DFT results

With PBEsol, at the ground state's structure, we obtain for orthorhombic Ba2SiS4 (barium thiosilicate) in Pnma an estimated depth of Ce³⁺'s 5d level below the conduction band of 1.12 eV.
With PBEsol, at the ground state's structure, we obtain for orthorhombic Sr2SiO4 (strontium orthosilicate) in Pnma an estimated depth of Ce³⁺'s 5d level below the conduction band of 0.95 eV.
With r2SCAN+U, at the ground state's structure, we obtain for rhombohedral Gd10Lu3Sc3O24 in R3 an estimated depth of Ce³⁺'s 5d level below the conduction band of 0.50 eV.
With r2SCAN+U, at the ground state's structure, we obtain for monoclinic CaGe(PO4)2 in C2/c an estimated depth of Ce³⁺'s 5d level below the conduction band of 0.83 eV.
Calculations on tetragonal SrLaAlGeN4 in I-4 with PBEsol, at the ground state's structure yield an estimated depth of Ce³⁺'s 5d level below the conduction band of 0.55 eV.
Calculations on Rb2Sr3Cl8 in C2/m with PBEsol, at the ground state's structure yield an estimated depth of Ce³⁺'s 5d level below the conduction band of 1.90 eV.